trigonal ZrNb3In2C2 in #156
functional: r2SCAN
total magnetic moment: 0.00 μB per formula unit

trigonal SrNiTeO6 in #149
functional: r2SCAN+rVV10
net moment: 0.00 μB/formula unit

triclinic Li6CuB4O10 in #2
functional: r2SCAN+U
remark: the magnetic order is undecided
total magnetic moment: 1.00 μB per formula unit

tetragonal Pu2Au2In in #127
functional: PBEsol+SOC
remark: not the ground state
total magnetic moment per formula unit: 10.03 μB